We ran r2SCAN+rVV10 on C₄H₆BCrF₅N₂ (space group C2/c) and found that its mean-field transition temperature T_MF is 17 K, its paramagnetic Curie–Weiss temperature is -17 K, its magnon band width is 2.3 meV and its maximum magnon velocity v_max is 1.2 km/s.
We ran DFT-r2SCAN on MoPd12Ga3 (space group P4/mmm) and found that its mean-field transition temperature T_MF is 98 K, its paramagnetic Curie–Weiss temperature is 98 K and its magnon band width is 207 meV.
We ran DFT-r2SCAN on HfCo2Zn (space group P4/mmm) (remark: The state that began with all its spins parallel has lost its moments, and lies 14 meV per spin above this order in r2SCAN, which is far less than parallel spins do in the model. So its spins don't follow the model, and none of these values can be relied on) and found that its mean-field transition temperature T_MF is 667 K, its paramagnetic Curie–Weiss temperature is -444 K, its magnon band width is 867 meV and its maximum magnon velocity v_max is 190 km/s.
When V₅W₄Pd (space group P4/mmm) is calculated with DFT-r2SCAN, the mean-field transition temperature T_MF is 179 K, the paramagnetic Curie–Weiss temperature is 179 K and the magnon band width is 198 meV.